With PBEsol, we obtain for HgCdSSe (space group I4̄m2) a volume of the conventional unit cell of 859.2 Å³ and a number of formula units Z of 8.

Calculations on Y₅SbTe₄ (space group I4/m) with r2SCAN+rVV10 yield a volume of the conventional unit cell of 581.2 Å³ and a number of atoms in the cell of 20.

With PET-OMat-S (machine-learned potential), we obtain for BiLa₄Sb₂Te (space group P1̄) a volume of the conventional unit cell (Z = 2) of 564.8 Å³ and a volume per atom of 35.30 Å³.

With r2SCAN+rVV10, we obtain for NaBr (sodium bromide) (space group F4̄3m) a volume of the conventional unit cell of 273.4 Å³ and a number of formula units Z of 4.

With PBEsol, we obtain for SnSiGe₂ (space group P4̄m2) a volume of the conventional unit cell of 395.6 Å³ and a number of formula units Z of 4.

Calculations on ZrMnBa₂S₆ (space group P2₁/c) with r2SCAN yield a volume of the conventional unit cell of 461.8 Å³, a number of formula units Z of 2 and a volume per atom of 23.09 Å³.

Calculations on ZnBe₃STeSe₂ (space group Cm) with MACE-MPA-0+D3(BJ) (machine-learned potential) yield a volume of the conventional unit cell (Z = 2) of 302.3 Å³ and a volume per atom of 18.90 Å³.

With PBEsol, we obtain for CoZrGe₂ (space group Pmc2₁) a volume of the conventional unit cell of 126.1 Å³, a number of atoms in the cell of 8 and a volume per atom of 15.76 Å³.